Calculated properties

Crystal & Symmetry & Theory & Remark & Formation energy from the elements [eV/atom] \\
\hline
K2NaNbSe4 & I-42m & HSE06 & - & -1.2 \\
W$_4$SrC$_4$ & I4/m, tetragonal & r2SCAN & - & 0.0 \\
Zn$_3$Sr$_2$ & P$\bar{3}$m1, trigonal & vdW-DF-cx & - & -0.1 \\
PuB$_2$O$_6$ & C2, monoclinic & r2SCAN+rVV10 & - & -2.7 \\
Lu2Ru2O7 & Fd-3m & r2SCAN & - & -2.4 \\
Cu$_6$MnMo & P$\bar{6}$m2, hexagonal & MACE-MPA-0 (machine-learned potential) & not the ground state & 0.2 \\
KNaCrO4 & P3m1 & r2SCAN & - & -2.1 \\
barium manganite & P6$_3$mc, hexagonal & LAK & - & -2.6 \\
ordered Hg$_{0.25}$Cd$_{0.75}$Se & P$\bar{4}$3m, cubic & r2SCAN+rVV10 & - & -0.6 \\
Pd$_8$MoCr & P4/m, tetragonal & PET-OMat-S (machine-learned potential) & not the ground state & -0.1 \\
PbCa$_3$Se$_4$ & Pmmm, orthorhombic & HSE06 & - & -1.8 \\
CuAg & R$\bar{3}$m, rhombohedral & mBEEF & doubtful: it includes the strain energy of another functional's geometry & 0.1 \\
ordered InGaTe$_{0.5}$Se$_{2.5}$ & Cm, monoclinic & HSE06+D3(BJ) & - & -0.6 \\
PdAu2F8 & C2/m & r2SCAN+rVV10 & - & -1.1 \\
Sc2S5 & P-1 & r2SCAN+rVV10 & - & -1.5 \\
Li2Pt3B & P4332 & PBE & - & -0.6 \\
Sn$_2$ZnLa$_2$ & C2/m, monoclinic & r2SCAN & - & -0.8 \\
Sr3Cr2O8 & R-3m & PBE0 & - & -2.5 \\
PtGe2 & Fm-3m & HSE06 & - & -0.4 \\
sodium gallium hydride & F$\bar{4}$3m, cubic & r2SCAN+D4 & - & -0.1 \\
Na$_2$MnPO$_4$F & P2$_1$/c, monoclinic & r2SCAN+U & - & -2.6 \\
spinel Sc$_2$MnS$_4$ & - & r2SCAN & - & -1.9 \\
HgSmRbTe$_3$ & Cmcm, orthorhombic & r2SCAN+rVV10 & - & -1.2 \\
PbCa$_2$Rb$_3$Br$_9$ & P$\bar{3}$m1, trigonal & r2SCAN+rVV10 & - & -1.9 \\